Calculated properties

At the r²SCAN level, MgCd2S3 (space group P3m1) shows a unit cell volume (Z = 1) of 146.9 Å³. At the GGA-PBEsol level, Hf2NbTiN4 (space group Pmm2) shows a unit cell volume of 85.73 Å³ and a number of formula units Z of 1. At the GGA-PBEsol level, CsMnOsO6 (space group P312) shows a unit cell volume of 145.8 Å³ and a number of formula units Z of 1. According to r2SCAN+rVV10, Rb4I2BrCl (space group P2/m) has a unit cell volume of 342.4 Å³ and a number of formula units Z of 1.